DFT results

We ran r²SCAN on CrTi2 (#63) (remark: With all its spins parallel, the crystal lies 50 meV per spin above this order in r2SCAN, which is far less than in the model. So its spins don't follow the model, and none of these values can be relied on) and found that its TCW is -1690 K.
When SrAl2P2O8F2 (#19) is calculated with r²SCAN, the RMS atomic displacement (P, a axis, 298 K) is 0.059 angstrom, the rms displacement of P along the b axis at 298 K is 0.059 angstrom, the r.m.s. amplitude of thermal vibration of P along the c-axis at T = 298 K is 0.060 angstrom, the RMS atomic displacement (O, a axis, 298 K) is 0.084 angstrom, the rms displacement of O along the b axis at 298 K is 0.078 angstrom and the r.m.s. amplitude of thermal vibration of O along the c-axis at T = 298 K is 0.079 angstrom.
We ran r²SCAN on SnPd2LaAs (#129) and found that its optical reflectivity R at 450 nm is 40 %, its optical reflectivity R at 550 nm is 51 %, its optical reflectivity R at 633 nm is 49 % and its optical reflectivity R at 650 nm is 49 %.
We ran r²SCAN on RhBiLi4O6 (#5) and found that its RMS atomic displacement (Li, a axis, 298 K) is 0.136 angstrom, its rms displacement of Li along the b axis at 298 K is 0.151 angstrom, its r.m.s. amplitude of thermal vibration of Li along the c-axis at T = 298 K is 0.124 angstrom, its RMS atomic displacement (Bi, a axis, 298 K) is 0.062 angstrom, its rms displacement of Bi along the b axis at 298 K is 0.063 angstrom and its r.m.s. amplitude of thermal vibration of Bi along the c-axis at T = 298 K is 0.073 angstrom.
When HgCuNa2F6 (#14) is calculated with r2SCAN+U, the magnitude of the Cu quadrupole coupling constant is 107 MHz and the Cu NQR frequency ν_NQR (highest line) is 53.6 MHz.
When the Ba 3d5/2 core level of hexagonal BaAl2O4 (P63) is calculated with HSE, the electron binding energy with the valence band edge Ev taken as zero is 773.47 eV.
When MgCeNa2Te4 (#10) is calculated with r2SCAN+rVV10, the density of states effective mass for electrons is 37 m_e, the electron effective density of states (Nc) at room temperature is 5.7e+21 per cm³, the energy separation between the two lowest conduction bands is 0.00 eV, the effective hole mass is 1.6 m_e, the density of states effective mass of holes is 4.1 m_e and the Nv at room temperature is 2.1e+20 per cm³.
We ran r2SCAN+U on MoSmBa2O6 (#2) and found that its hole effective mass mh* at 6° to the [1−10] axis is 3.4 m_e, its hole effective mass at 8 degrees from the direction perpendicular to the ab plane is 3.7 m_e and its hole effective mass mh* at 6° to the [110] axis is 32 m_e.
We ran r²SCAN on TcSrO3 (#62) and found that its VB1–VB2 splitting in the spin channel of the VBM is 0.00 eV.
When Sr on Ag's site in AgMg2AlSe4 (I-42m) (in the growth that favours it most) is calculated with r2SCAN+rVV10 with HSE06 band edges, the E_form at the VBM (q = +1) is 0.20 eV, the E_form at the VBM (q = 0) is 3.06 eV and the E_form at the VBM (q = -1) is 6.51 eV.
We ran r²SCAN on ZnCdNaF6 (#102) and found that its net magnetization is 0.098 T and its electron spin polarisation at εF is -100 %.
We ran HSE on Rb2MnSO4F3 (#14) and found that its calculated band gap is 3.60 eV.